First-principles data

[a learned potential (on structures that it relaxed and DFT didn't)] LiSc2Ti2N5 in P41, ion: Cu, by: interstitial, directions: 1: lowest barrier to long-range interstitial Cu migration from a machine-learned interatomic potential = 3.16 eV